## Sc4AsTe2Se (P2/m)
r2SCAN results
unscreened plasma energy of the conduction electrons: 3.22 eV
smallest eigenvalue of the unscreened plasma frequency tensor: 2.27 eV
energy of the lowest plasmon mode: 17.27 eV
solar absorptance of an opaque sample: 58 %
light transmittance τv of a 10 nm layer: 54 %
spectral width of the indefinite-permittivity range: 0.52 eV

## Na2Zn2(C2O4)3·2H2O (P2_1/c, #14)
r2SCAN+rVV10 results
m*_DOS (electrons): 15 m₀
conduction-band effective DOS at 300 K: 1.5e+21 cm⁻³
energy difference between the first and second conduction bands: 0.00 eV
effective hole mass: 16 m₀
DOS effective mass m*_DOS (holes): 14 m₀
VB effective density of states at 300 K: 1.3e+21 cm⁻³